Computed values

crystal; space group; method; result
CsRbAgAs; P2₁/m; HSE06; calculated band gap Eg 1.67 eV
La₃Pd₂Pt₂Ge₄; Immm; r2SCAN; "average Bader volume per La atom 22.0 Å³; average Bader volume per Pd atom 23.8 Å³; average Bader volume per Pt atom 21.5 Å³; average Bader volume per Ge atom 19.7 Å³"
BeMgZn2S4; P-42m; r²SCAN+D4; total (electronic + ionic) dielectric constant 7.8
3R beta-CuSCN; R3m; r2SCAN; "average self-force constant of Cu 81 N/m; average self-force constant of C 749 N/m; average self-force constant of N 648 N/m; average self-force constant of S 240 N/m"